Formula  Theory  Computed Eg^dir [eV]  Computed band gap in the presence of spin-orbit coupling [eV]  experimental value
chalcopyrite ZnSnP2  HSE06  1.73  1.70  band gap = 1.45 eV (chalcopyrite), band gap = 1.66 eV